First-principles data

Zn3CdSe4 (Amm2)
functional: HSE06 hybrid DFT
average distance d_avg from Zn to the 4 nearest atoms: 2.489 Å